Simulation summary

MACE-MPA-0 (machine-learned potential) predicts that PbHfSrBaO6 in #25 has a cell volume (Z = 1) of 153.0 Å³.